ScBeCsTe$_{3}$ (space group Cmcm)
functional: r2SCAN + spin-orbit coupling
energy separation of the spin-split valence bands: 0.00 meV
valence-band spin-splitting coefficient α: 0.00 eV Å
conduction-electron spin splitting: 0.00 meV
spin-splitting strength α in the conduction band: 0.00 eV Å

In$_{2}$Li$_{2}$TeS$_{3}$ (space group C2)
functional: r2SCAN + spin-orbit coupling
energy separation of the spin-split valence bands: 6 meV
valence-band spin-splitting coefficient α: 0.31 eV Å
conduction-electron spin splitting: 6 meV
spin-splitting strength α in the conduction band: 0.29 eV Å

CaOHI (space group C2/m)
functional: r2SCAN + spin-orbit coupling
energy separation of the spin-split valence bands: 0.00 meV
valence-band spin-splitting coefficient α: 0.00 eV Å
conduction-electron spin splitting: 0.00 meV
spin-splitting strength α in the conduction band: 0.00 eV Å

Dion–Jacobson Ta$_{3}$Ba$_{2}$CsO$_{10}$
functional: r2SCAN + spin-orbit coupling
energy separation of the spin-split valence bands: 0.00 meV
valence-band spin-splitting coefficient α: 0.00 eV Å
conduction-electron spin splitting: 0.00 meV
spin-splitting strength α in the conduction band: 0.00 eV Å

SrSi$_{7}$N$_{10}$ (space group Pc)
functional: r2SCAN + spin-orbit coupling
energy separation of the spin-split valence bands: 0.00 meV
conduction-electron spin splitting: 0.00 meV

Dion–Jacobson Nb$_{2}$BiRbO$_{7}$
functional: r2SCAN + spin-orbit coupling
energy separation of the spin-split valence bands: 18 meV
conduction-electron spin splitting: 0.00 meV
spin-splitting strength α in the conduction band: 0.09 eV Å

BaSrGeS4 (space group P21/m)
functional: r2SCAN + spin-orbit coupling
energy separation of the spin-split valence bands: 0.00 meV
valence-band spin-splitting coefficient α: 0.00 eV Å
conduction-electron spin splitting: 0.00 meV
spin-splitting strength α in the conduction band: 0.00 eV Å

SnCa$_{2}$SrSe$_{4}$ (space group P2/m)
functional: r2SCAN + spin-orbit coupling
energy separation of the spin-split valence bands: 0.00 meV
valence-band spin-splitting coefficient α: 0.00 eV Å
conduction-electron spin splitting: 0.00 meV
spin-splitting strength α in the conduction band: 0.00 eV Å

PtOsZr$_{2}$Sb$_{2}$ (space group I$\bar{4}$2d)
functional: r2SCAN + spin-orbit coupling
energy separation of the spin-split valence bands: 0.00 meV
conduction-electron spin splitting: 0.00 meV

Al$_{2}$Au$_{2}$Se$_{3}$S (space group C2)
functional: r2SCAN + spin-orbit coupling
energy separation of the spin-split valence bands: 170 meV
conduction-electron spin splitting: 51 meV

Li2RuCdH6 (space group Cm)
functional: r2SCAN + spin-orbit coupling
energy separation of the spin-split valence bands: 0.00 meV
conduction-electron spin splitting: 2 meV
spin-splitting strength α in the conduction band: 0.07 eV Å

Hg$_{7}$P$_{6}$Br$_{4}$ (space group P2$_{1}$/c)
functional: r2SCAN + spin-orbit coupling
energy separation of the spin-split valence bands: 0.00 meV
valence-band spin-splitting coefficient α: 0.00 eV Å
conduction-electron spin splitting: 0.00 meV
spin-splitting strength α in the conduction band: 0.00 eV Å

Sn$_{2}$Pd$_{2}$TaY (space group Pmn2$_{1}$)
functional: r2SCAN + spin-orbit coupling
energy separation of the spin-split valence bands: 12 meV
valence-band spin-splitting coefficient α: 0.13 eV Å
conduction-electron spin splitting: 23 meV
spin-splitting strength α in the conduction band: 0.40 eV Å

KCaScCl6 (space group P-31c)
functional: r2SCAN + spin-orbit coupling
energy separation of the spin-split valence bands: 0.00 meV
valence-band spin-splitting coefficient α: 0.00 eV Å
conduction-electron spin splitting: 0.00 meV
spin-splitting strength α in the conduction band: 0.00 eV Å

K$_{2}$CsOCl (space group P4/mmm)
functional: r2SCAN + spin-orbit coupling
energy separation of the spin-split valence bands: 0.00 meV
valence-band spin-splitting coefficient α: 0.00 eV Å
conduction-electron spin splitting: 0.00 meV
spin-splitting strength α in the conduction band: 0.00 eV Å

C$_{13}$H$_{11}$AgClN$_{3}$ (space group P$\bar{1}$)
functional: r2SCAN + spin-orbit coupling
energy separation of the spin-split valence bands: 0.00 meV
valence-band spin-splitting coefficient α: 0.00 eV Å
conduction-electron spin splitting: 0.00 meV
spin-splitting strength α in the conduction band: 0.00 eV Å

C$_{3}$H$_{3}$O$_{3}$F$_{4}$ (space group C2/c)
functional: r2SCAN + spin-orbit coupling
energy separation of the spin-split valence bands: 0.00 meV
valence-band spin-splitting coefficient α: 0.00 eV Å
conduction-electron spin splitting: 0.00 meV
spin-splitting strength α in the conduction band: 0.00 eV Å

Rb3TlCe2Se6 (space group C2/m)
functional: r2SCAN + spin-orbit coupling
energy separation of the spin-split valence bands: 0.00 meV
valence-band spin-splitting coefficient α: 0.00 eV Å
conduction-electron spin splitting: 0.00 meV
spin-splitting strength α in the conduction band: 0.00 eV Å

VAlCa$_{2}$O$_{6}$ (space group C2/m)
functional: r2SCAN + spin-orbit coupling
energy separation of the spin-split valence bands: 0.00 meV
valence-band spin-splitting coefficient α: 0.00 eV Å
conduction-electron spin splitting: 0.00 meV
spin-splitting strength α in the conduction band: 0.00 eV Å

PdAgSbS$_{3}$ (space group P2$_{1}$2$_{1}$2$_{1}$)
functional: r2SCAN + spin-orbit coupling
energy separation of the spin-split valence bands: 17 meV
conduction-electron spin splitting: 5 meV

SnInAgS$_{4}$ (space group Imma)
functional: r2SCAN + spin-orbit coupling
energy separation of the spin-split valence bands: 0.00 meV
valence-band spin-splitting coefficient α: 0.00 eV Å
conduction-electron spin splitting: 0.00 meV
spin-splitting strength α in the conduction band: 0.00 eV Å

NbTlF$_{6}$ (space group Fm$\bar{3}$m)
functional: r2SCAN + spin-orbit coupling
energy separation of the spin-split valence bands: 0.00 meV
valence-band spin-splitting coefficient α: 0.00 eV Å
split-off gap in the conduction band: 0.14 eV
conduction-electron spin splitting: 0.00 meV
spin-splitting strength α in the conduction band: 0.00 eV Å

Al$_{3}$H$_{7}$S (space group P3m1)
functional: r2SCAN + spin-orbit coupling
energy separation of the spin-split valence bands: 32 meV
conduction-electron spin splitting: 2 meV

ZrTlCsF$_{6}$ (space group P312)
functional: r2SCAN + spin-orbit coupling
energy separation of the spin-split valence bands: 6 meV
conduction-electron spin splitting: 21 meV
spin-splitting strength α in the conduction band: 0.12 eV Å